DFT results

Q: What does r²SCAN+U give for CoSnO3 (space group R-3)?
A: The shear modulus is 65.7 GPa, the Young's modulus is 175 GPa, the Poisson ratio is 0.33, the density is 6.56 g/cm³, the hydrostatic bulk modulus is 170 GPa and the universal anisotropy index is 0.45.

Q: What does r2SCAN meta-GGA give for Sr5Nb4O15 (space group No. 164)?
A: The shear modulus is 57 GPa and the Young's modulus is 150 GPa.

Task: estimate the r²SCAN+rVV10 result for BaRh4Al4 (space group No. 129).
Answer: shear modulus 45 GPa and Young's modulus 108 GPa

Q: What does r2SCAN meta-GGA give for W4Cr (space group R-3m)?
A: The shear modulus is 147 GPa and the Young's modulus is 381 GPa.

Task: estimate the r2SCAN meta-GGA result for Chevrel-phase AgMo6S8.
Answer: shear modulus 30.7 GPa, Young's modulus 81.9 GPa, Poisson ratio 0.33, density 5.69 g/cm³, hydrostatic bulk modulus 76.1 GPa and universal anisotropy index 2.6

Task: estimate the r²SCAN+rVV10 result for Cs2P2S6 (space group No. 71).
Answer: shear modulus 6.8 GPa, Young's modulus 17.2 GPa, Poisson ratio 0.26, density 2.94 g/cm³, hydrostatic bulk modulus 11.7 GPa and universal anisotropy index 1.2

Q: What does r2SCAN meta-GGA give for ordered Hf0.25Zr0.75Rh (space group No. 123)?
A: The shear modulus is 19.9 GPa, the Young's modulus is 57.5 GPa, the Poisson ratio is 0.45, the density is 10.2 g/cm³, the hydrostatic bulk modulus is 178 GPa and the universal anisotropy index is 9.7.

Task: estimate the r2SCAN meta-GGA result for Cr2FeRhN (space group No. 25).
Answer: shear modulus 95.6 GPa, Young's modulus 242 GPa, Poisson ratio 0.26, density 7.79 g/cm³, hydrostatic bulk modulus 170 GPa and universal anisotropy index 0.15

Q: What does r2SCAN meta-GGA give for Ba2CdTe3 (space group No. 62)?
A: The shear modulus is 16 GPa and the Young's modulus is 42 GPa.

Task: estimate the r2SCAN meta-GGA result for Pt3Zn7 (space group No. 12).
Answer: shear modulus 43.2 GPa, Young's modulus 118 GPa, Poisson ratio 0.37, density 12.3 g/cm³, hydrostatic bulk modulus 151 GPa and universal anisotropy index 1.5

Q: What does r2SCAN meta-GGA give for alpha-Ta5Si3 (space group I4/mcm)?
A: The shear modulus is 146 GPa and the Young's modulus is 362 GPa.

Q: What does r2SCAN meta-GGA give for Na5SiP3 (space group No. 14)?
A: The shear modulus is 18.9 GPa, the Young's modulus is 47.7 GPa, the Poisson ratio is 0.26, the density is 2.09 g/cm³, the hydrostatic bulk modulus is 32.9 GPa and the universal anisotropy index is 0.61.

Q: What does r²SCAN+rVV10 give for spinel Y2CdSe4?
A: The shear modulus is 18.7 GPa, the Young's modulus is 50.8 GPa, the Poisson ratio is 0.36, the density is 5.05 g/cm³, the hydrostatic bulk modulus is 59.9 GPa and the universal anisotropy index is 0.73.

Q: What does r2SCAN meta-GGA give for SrGd2O4 (space group No. 62)?
A: The shear modulus is 61 GPa and the Young's modulus is 153 GPa.

Q: What does r2SCAN meta-GGA give for Ta2Se (space group No. 129)?
A: The shear modulus is 36 GPa and the Young's modulus is 90 GPa.

Q: What does r2SCAN meta-GGA give for ZrGa2 (space group Cmmm)?
A: The shear modulus is 70.7 GPa, the Young's modulus is 174 GPa, the Poisson ratio is 0.23, the density is 7.21 g/cm³, the hydrostatic bulk modulus is 109 GPa and the universal anisotropy index is 0.11.

Q: What does r2SCAN meta-GGA give for SrMg2Sn2O7 (space group No. 139)?
A: The shear modulus is 91.8 GPa, the Young's modulus is 230 GPa, the Poisson ratio is 0.26, the density is 5.58 g/cm³, the hydrostatic bulk modulus is 156 GPa and the universal anisotropy index is 0.07.

Task: estimate the r2SCAN meta-GGA result for BaLaZnRuO6 (space group No. 1).
Answer: shear modulus 58.8 GPa, Young's modulus 156 GPa, Poisson ratio 0.33, density 6.99 g/cm³, hydrostatic bulk modulus 150 GPa and universal anisotropy index 0.45

Task: estimate the r²SCAN+rVV10 result for Ta4MoS10 (space group No. 8).
Answer: shear modulus 35.0 GPa, Young's modulus 86.6 GPa, Poisson ratio 0.24, density 6.56 g/cm³, hydrostatic bulk modulus 39.6 GPa and universal anisotropy index 6.0

Q: What does r²SCAN+rVV10 give for Sc3Sb2Te (space group No. 194)?
A: The shear modulus is 43 GPa and the Young's modulus is 107 GPa.

Q: What does r2SCAN meta-GGA give for double perovskite Eu2HoTaO6?
A: The shear modulus is 77.4 GPa, the Young's modulus is 199 GPa, the Poisson ratio is 0.29, the density is 8.96 g/cm³, the hydrostatic bulk modulus is 156 GPa and the universal anisotropy index is 0.19.

Task: estimate the r2SCAN meta-GGA result for Sc6CN2S3 (space group No. 12).
Answer: shear modulus 103 GPa, Young's modulus 249 GPa, Poisson ratio 0.21, density 3.85 g/cm³, hydrostatic bulk modulus 143 GPa and universal anisotropy index 0.06

Experiment gives FeO (cubic, Fm-3m) a shear modulus of 46.8 GPa (single crystal, isotropic average, zero-pressure intercept of linear fit below 4.7 GPa, GHz ultrasonic interferometry).
Q: What does r²SCAN+U give for iron(II) oxide (space group No. 15)?
A: The shear modulus is 52 GPa and the Young's modulus is 139 GPa.

Task: estimate the r²SCAN+rVV10 result for Ti2NbO6 (space group No. 136).
Answer: shear modulus 105 GPa and Young's modulus 275 GPa